DFT results

Zr4AlN3 (P63/mmc) by PW91 → unit cell volume 230.0 Å³, number of formula units Z 2
Al6MoWCo4 (I4/mmm) by HSE06 hybrid DFT (remark: doubtful) → unit cell volume 305.2 Å³, number of atoms in the cell 24
FeCo7 (Cmm2) by PET-OMat-S (machine-learned potential) → unit cell volume (16 atoms) 173.9 Å³
In8AlGaP4Sb6 (C2) by r2SCAN meta-GGA → unit cell volume 1197 Å³, number of formula units Z 2
MgGdCu2 (Fm-3m) by r2SCAN meta-GGA → unit cell volume (Z = 4) 294.7 Å³
RbMgCuSe2 (Cmme) by MACE-MPA-0 (machine-learned potential) → unit cell volume (Z = 4) 572.9 Å³
K4NiO4 (P42/nmc) by r²SCAN+U → unit cell volume 317.2 Å³, number of formula units Z 2
SrMoNO2 (P4/mmm) by r2SCAN meta-GGA → unit cell volume (Z = 1) 62.57 Å³, volume per atom 12.51 Å³
Mg3Ca (Fm-3m) by r2SCAN meta-GGA → unit cell volume 415.7 Å³, number of formula units Z 4
HfTiGe (Fmmm) by PET-OMat-S (machine-learned potential) → unit cell volume (Z = 8) 425.8 Å³
MoCuAl (P4/nmm) by OFR2 → unit cell volume (Z = 2) 83.31 Å³
Pb3Sn2SeTe4 (R3m) by PET-OMAD-S (machine-learned potential) → unit cell volume (hexagonal axes) 942.6 Å³, number of formula units Z 3, volume per atom 31.42 Å³
LaAu2Ga2 (I4/mmm) by HSE06 hybrid DFT → unit cell volume 210.0 Å³, number of atoms in the cell 10, volume per atom 21.00 Å³
InB2NSb2 (Cm) by HSE06 hybrid DFT → unit cell volume (12 atoms) 219.6 Å³, volume per atom 18.30 Å³
cubic scandium(III) nitride by DFT (PBEsol) → unit cell volume 89.02 Å³, number of atoms in the cell 8
Li2TaNbO6 (R3) by DFT (PBEsol) → unit cell volume (hexagonal axes, 30 atoms) 315.3 Å³, volume per atom 10.51 Å³
U3HfSb5 (P63/mcm) by DFT (PBE) → unit cell volume 457.2 Å³, number of formula units Z 2
GeSiN2O (P21) by DFT (PBE) → unit cell volume 131.9 Å³, number of formula units Z 2
Y2NiZnSi2 (Pmm2) by r2SCAN meta-GGA → unit cell volume (Z = 1) 113.7 Å³
CuAg7 (Fm-3m) by DFT (PBEsol) → unit cell volume (Z = 4) 513.7 Å³
CsSb2Se4 (P-1) by PBE+D3(BJ) → unit cell volume (14 atoms) 426.9 Å³, volume per atom 30.49 Å³
K4Ga2O3(O2)2 (C2) by r2SCAN meta-GGA → unit cell volume 428.7 Å³, number of atoms in the cell 26
Sc5Ir4Si10 (P4/mbm) by r2SCAN meta-GGA → unit cell volume (38 atoms) 622.1 Å³
KGdPt3Sn (R3m) by r2SCAN meta-GGA → unit cell volume (hexagonal axes, 18 atoms) 366.7 Å³, volume per atom 20.37 Å³
V5Ge (Cmmm) by DFT (PBEsol) → unit cell volume (Z = 2) 156.5 Å³
Ti2CuAl (P4/mmm) by r2SCAN meta-GGA → unit cell volume (4 atoms) 59.80 Å³, volume per atom 14.95 Å³
MgBeH4 (Cmcm) by r2SCAN meta-GGA → unit cell volume (24 atoms) 213.1 Å³
MgCd4O5 (I-4) by PBEsol0+SOC → unit cell volume 296.3 Å³, number of formula units Z 2
HfCuSn (P63mc) by r2SCAN meta-GGA → unit cell volume 110.1 Å³, number of formula units Z 2
PtAs2 (platinum diarsenide) (P-3m1) by DFT (PBE) → unit cell volume (3 atoms) 57.00 Å³
TiNbCrN3 (P3m1) by PET-OMat-S (machine-learned potential) → unit cell volume 58.68 Å³, number of formula units Z 1
BaMn3O6 (Pnma) by r2SCAN meta-GGA → unit cell volume 1023 Å³, number of formula units Z 8